Simulation summary

| formula | symmetry | theory | ΔE_f [eV per atom] |
|---|---|---|---|
| B1 K1 O1 S1 | Cc, no. 9 | r2SCAN+rVV10 | -1.8 |